Simulation summary

TiV2NbO8 (space group P2/m), at 2.5 GPa by DFT-PBEsol → average volume per atom 10.4 Å³/atom